Simulation summary

| Formula | Space group | Theory | Result |
|---|---|---|---|
| Ba3Cr8Bi4 | P63mc | PBE | unit-cell volume (Z = 2) 741.6 Å³; volume per atom 24.72 Å³ |
| Ta6Au7C4 | R3m | r²SCAN | unit-cell volume (hexagonal axes) 755.8 Å³; number of formula units Z 3; volume per atom 14.82 Å³ |
| Cd2MgTe3 | #9 | HSEsol | unit-cell volume (Z = 4) 808.1 Å³; volume per atom 33.67 Å³ |
| La2MgGe3Si3 | Amm2 | PBEsol | unit-cell volume (Z = 2) 382.7 Å³; volume per atom 21.26 Å³ |
| RbLi2MnO3 | Pmmn | PBE+U | unit-cell volume 247.0 Å³; number of formula units Z 2 |
| AlIn2P2Sb | #156 | PBE+D3(BJ) | unit-cell volume 159.9 Å³; number of atoms in the cell 6 |
| MgCa3B16 | #6 | PBEsol | unit-cell volume 189.6 Å³; number of formula units Z 1 |
| Ca5CdO6 | Cm | MACE-MPA-0 (machine-learned potential) | unit-cell volume (Z = 2) 398.8 Å³ |
| Cu2MgSnS4 | I-42m | r2SCAN+rVV10 | unit-cell volume 325.3 Å³; number of atoms in the cell 16 |
| Co2LaGeSi | #107 | r²SCAN | unit-cell volume (10 atoms) 165.1 Å³ |
| SrCs2P2O7 | #15 | r²SCAN | unit-cell volume 834.7 Å³; number of formula units Z 4 |
| GaZnSr2AsO3 | #129 | r²SCAN | unit-cell volume 251.4 Å³; number of formula units Z 2; volume per atom 15.71 Å³ |
| AlGa3N2P2 | #156 | PBEsol | unit-cell volume 123.8 Å³; number of atoms in the cell 8; volume per atom 15.47 Å³ |
| AlCuNi | #164 | r²SCAN | unit-cell volume (6 atoms) 70.74 Å³; volume per atom 11.79 Å³ |
| Pd3CoSi8 | #65 | PBE | unit-cell volume (24 atoms) 368.2 Å³ |
| Ag2Au4La | #139 | PBEsol | unit-cell volume (14 atoms) 272.8 Å³ |